According to DFT (r2SCAN), monoclinic AlBO$_{3}$ (C2/c) (temperature: 300) has a largest principal value of the r2SCAN BTE lattice thermal conductivity tensor at 300 K of 43.60 W/m-K, an average LTC at 300 K excluding isotope scattering, from r2SCAN Boltzmann transport calculations of 33.37 W/m-K, a proportion of heat-carrying phonon scattering due to four-phonon interactions in an r2SCAN BTE calculation at 300 K of 3.0 %, a cutoff MFP giving half of the total lattice thermal conductivity at 300 K by the BTE with the r2SCAN meta-GGA of 78.6 nm, a lattice thermal conductivity κ$_{a}$ at 300 K from r2SCAN BTE calculations of 29.98 W/m-K and a BTE-calculated b-direction phonon thermal conductivity κ$_{ph}$ at 300 K in r2SCAN of 27.37 W/m-K. According to DFT (r2SCAN), rhombohedral LiMgF$_{3}$ (R3c) has an incompressibility of 83 GPa. According to DFT (r2SCAN), orthorhombic Pd$_{6}$ZnAl$_{5}$ (Immm) has an unscreened Drude plasma energy of 7.82 eV, an unscreened plasma energy (minimum over polarisation directions) of 7.64 eV, a lowest plasmon energy of 18.25 eV, a plasmonic quality factor −ε$_{1}$/ε$_{2}$ at 633 nm of 5.0, a solar energy absorption of an opaque layer of 23 % and a visible light transmittance of a 10 nm film of 71 %. At the DFT (r2SCAN) level, BaBiNbO6 (P-31c, #163) shows an ε$_{s}$ of 18.4. According to r2SCAN+rVV10, PtTeS on MoTeSe has a binding energy per unit area of 16.8 meV Å⁻², an interlayer spacing of 3.29 angstrom and an interface dipole of 0.237 eV. According to r2SCAN+rVV10, MoO$_{3}$(100) (Pnma) on top of BiOF(001) (P4/nmm) has a work of separation of 0.275 J/m2, a minimum interfacial distance of 3.03 angstrom and an interface dipole of 0.183 eV. At the r2SCAN and HSE06 level, La3FeGaS7 (P63) (remark: signs depend on the cell's orientation) shows a piezoelectric modulus d$_{14}$ of 2.4 pC/N, a piezoelectric modulus d$_{15}$ of -3.6 pC/N, a piezoelectric modulus d$_{31}$ of -19.7 pC/N and a piezoelectric modulus d$_{33}$ of 54.8 pC/N. According to DFT (r2SCAN), tetragonal Rb$_{2}$SrOs$_{2}$O$_{7}$ (I4/mmm) has a volume per atom of 14.2 Å^3/atom. According to DFT (r2SCAN), BaBi2O4 (Fd-3m) has a ρ$_{calc}$ of 7.491 g/cm3, a nearest-neighbor distance averaged over all atoms of 2.437 angstrom, a lattice parameter a of 10.32 angstrom and a mean bond length between the Bi site and its 6 nearest neighbours of 2.421 angstrom. At the hybrid DFT (HSE06) level, Tl3WO3F3 (R3) shows a CBM effective mass of 0.72 m₀. At the DFT-PBEsol level, monoclinic Cd$_{2}$ZnHgS$_{4}$ (Pm) (1/1 superlattice) shows a hole effective mass (harmonic mean over directions) of 0.214 m₀. At the DFT (r2SCAN) level, tetragonal HfNbSn (I4/mmm) shows an E$_{form}$ of -0.35 eV/atom. According to DFT (r2SCAN), cubic Er$_{3}$Ni$_{6}$Si$_{2}$ (Im$\bar{3}$m) has a plasma energy of 1.41 eV, a √⟨v_F²⟩ of 2.26 ×10⁵ m/s and a figure of merit ρ$_{0λ}$ of 60.5 ×10⁻¹⁶ Ω m². According to r2SCAN+rVV10, triclinic Ag$_{5}$HgCl$_{12}$ (P$\bar{1}$) has a hole DOS effective mass of 13 m₀, a hole effective density of states (Nv) at 300 K of 1.1e+21 per cm³ and a valence-band separation E$_{v1}$ − E$_{v2}$ within the VBM spin channel of 0.06 eV. At the r2SCAN+rVV10 level, triclinic ErPSe$_{4}$ (P$\bar{1}$) shows a n(Er 5d) per atom summed over filled states of 1.8, a n(P 3p) per atom summed over filled states of 2.9, a n(Se 4p) per atom summed over filled states of 4.4 and an occupied Se 4p band centre relative to the VBM of -2.28 eV. According to DFT (r2SCAN), orthorhombic Ba$_{2}$FeNi$_{2}$N$_{2}$ (Cmce) has a density of electronic states at ε$_{F}$ of 0.34 per eV per atom. According to DFT-PBEsol, a (11$\bar{2}$0) slab of hexagonal IrB$_{3}$ (P6$_{3}$/mmc) (7.3 Å thin film) has a surface formation energy of 2.25 J/m2. According to DFT (r2SCAN), hexagonal TiAs (P6$_{3}$/mmc) has a color coordinate L* of 73, a CIELAB a* (+ red, − green) of 1, a CIE b* of 2 and a C* of 3. At the vdW-DF-C09 level, tetragonal Ti$_{4}$MoNi (P4/mmm) shows an average DOS within approximately ±0.4 eV of the Fermi level of 1.388 states/eV per atom. According to r2SCAN+rVV10, monoclinic TlGaSSe (C2/m) ([100] axis strained uniaxially by +3%) has a lattice parameter a of 11.05 angstrom, a unit-cell parameter b of 3.892 angstrom, a unit-cell parameter c of 9.657 angstrom, a ρ$_{calc}$ of 6.575 g/cm3, a nearest-neighbor distance averaged over all atoms of 2.545 angstrom and a shortest Se–neighbor distance in the first coordination shell of 2.674 angstrom. According to DFT (r2SCAN), orthorhombic Bi$_{2}$SiO$_{5}$ (Cmc2$_{1}$) (remark: signs depend on the cell's orientation) has an electronic part of the linear electro-optic coefficient r$_{23}$ of 0.47 pm/V, an electronic part of the linear electro-optic coefficient r$_{33}$ of 0.25 pm/V, an electronic part of the linear electro-optic coefficient r$_{42}$ of 0.47 pm/V, an electronic part of the linear electro-optic coefficient r$_{13}$ of -0.07 pm/V and an electronic part of the linear electro-optic coefficient r$_{51}$ of -0.06 pm/V. At the MACE-MPA-0 (machine-learned potential) level, cubic ZrNiCuAl (F$\bar{4}$3m) ((001)-plane biaxial strain: +1.5%) (remark: without LO-TO splitting) shows a highest-frequency Γ mode without LO–TO splitting of 272 cm-1. According to r2SCAN+rVV10, rhombohedral K$_{4}$Y$_{3}$PuSe$_{8}$ (R$\bar{3}$m) has an average volume of potassium atoms by Bader partitioning of 21.2 Å^3, an average volume of yttrium atoms by Bader partitioning of 15.4 Å^3, an average volume of plutonium atoms by Bader partitioning of 21.5 Å^3 and an average volume of selenium atoms by Bader partitioning of 38.8 Å^3. At the DFT-PBEsol level, KIrSe2 (R-3m) (remark: doubtful) shows an ε$_{s}$ of 12.8.